First-principles data

1. Sn2Se3S (Pm), at 600 K: r²SCAN+rVV10 median speed (heat carriers along the worst direction) 1.3 km/s, median lifetime (heat carriers along the worst direction) 35 ps
2. monoclinic Ga2BaGe2O8 (C2/c, no. 15): r2SCAN meta-GGA mean electron mass 0.42 m_e
3. orthorhombic HfCo2Si (Cmcm, no. 63): r2SCAN meta-GGA largest spin moment within a sphere 1.24 μB, best other order less best altermagnet -70 meV per magnetic atom
4. (3 0 -2)-oriented monoclinic PbTl2GeS4 surface (P21/c, no. 14), outermost layer TlPbGeS3, subsurface TlS: r²SCAN+rVV10 filled surface states above valence top 0.12 eV, tensile surface stress averaged over directions 0.2 N/m